crystal  symmetry  functional  energy above the convex hull [meV atom⁻¹]  cohesive energy per atom [eV/atom]  density [g cm⁻³]
Ba2Mg3F10  C2/m  r2SCAN  0.0  5.19  4.51